Simulation summary

Al (Fm-3m)
functional: PBEsol
volume of the conventional unit cell: 64.69 Å³
number of atoms in the cell: 4